Simulation summary

formula & space group & functional & remark & magnetic moment per formula unit [μB] \\
\hline
Hf12N13 & R-3, No. 148 & DFT (PBEsol) & - & 0.00 \\
V2CAs MAX phase & - & r2SCAN meta-GGA & - & 0.00 \\
KNa2Sb & Fm-3m & HSE06 hybrid DFT & - & 0.00 \\
sinoite (Si2ON2) & - & r2SCAN meta-GGA & - & 0.00 \\
ThCu2Se3 & Cmc21, No. 36 & r2SCAN+rVV10 & - & 0.00 \\
Zr2CuSe4 & Fd-3m, No. 227 & r2SCAN meta-GGA & - & 0.00 \\
NiCo3 & Pmmn, No. 59 & DFT (PBEsol) & - & 5.50 \\
PtVTe4 & P2/m, No. 10 & DFT-LDA & other calculations of this phase find no net moment & 1.52 \\
Cr2Li2O7 & C2/c, No. 15 & r2SCAN meta-GGA & - & 0.00 \\
MnHg4Se4Te & I-4, No. 82 & r2SCAN meta-GGA & another spin order may be lower & 4.99 \\
Ir6Ru4Sb11Te9 & P1, No. 1 & r2SCAN+rVV10 & - & 0.00 \\
GaAcO3 & Imma, No. 74 & HSE06 hybrid DFT & - & 0.00 \\
Co2Mn13 & C2/m, No. 12 & DFT (PBEsol) & doubtful; another spin order may be lower & 2.21 \\
ScTaTcCo & F-43m & r2SCAN meta-GGA & - & 0.00 \\
MoVAlO7 & Pnma, No. 62 & r2SCAN+U & - & 0.00 \\
AmI2 & P21/c & r2SCAN+SOC & - & 6.87 \\
Ni7Cu3 & C2/m & BEEF-vdW & - & 3.39 \\
Cd4MgS5 & I-4, No. 82 & HSE06+D3 & - & 0.00 \\
V2TlS4 & Imm2, No. 44 & r2SCAN meta-GGA & - & 0.00 \\
AgRu2Mg3 & P4/mmm, No. 123 & PBEsol+SOC & another spin order may be lower & 1.49 \\
FePt2Ge & Fmmm, No. 69 & r2SCAN meta-GGA & - & 0.00 \\
GaMg2ScY2 & P4/mmm, No. 123 & r2SCAN meta-GGA & the magnetic order is undecided & 0.00 \\
Mn7ZnN2 & P4/mmm & r2SCAN+rVV10 & the magnetic order is undecided & 11.51 \\
MoTeSe & P63mc, No. 186 & rev-vdW-DF2 & - & 0.00 \\
fct PtFe & - & RPBE & - & 3.4 \\
Ta3Te2Se4 & P3m1, No. 156 & optB86b-vdW & - & 0.00 \\
Ti2ZnMgO6 & R3, No. 146 & HSE06 hybrid DFT & - & 0.00 \\
Ni6CrGe & P4/mmm, No. 123 & PBEsol+SOC & another spin order may be lower & 1.81 \\
Pt12CuMnTa2 & I4/mmm, No. 139 & DFT (PBEsol) & another spin order may be lower & 4.49 \\
Dy2Ni3B6 & Cmmm & r2SCAN meta-GGA & 4f moments left out; the magnetic order is undecided & 0.53 \\
Nb4TiTe8 & P63/mmc, No. 194 & r2SCAN meta-GGA & the magnetic order is undecided & 0.00 \\
TaMo & Pm-3m & r2SCAN meta-GGA & - & 0.00 \\